| crystal | space group | functional | total magnetic moment per formula unit [μB] |
|---|---|---|---|
| InAl7N8 | Cm | r2SCANh | 0.00 |